Computed values

La3SnO3 (space group C2/m)
functional: r²SCAN
magnetic moment: 0.1 μB/atom